Simulation summary

compound	space group	system	functional	O adsorption energy (RPBE) [eV]	CO adsorption energy (RPBE) [eV]	energy of adsorption of O minus that of CO using the Hammer–Hansen–Nørskov revised PBE (RPBE) functional [eV]
(111) AuPd2Fe surface	P4/mmm, no. 123	slab: large	RPBE	0.78	-0.90	1.681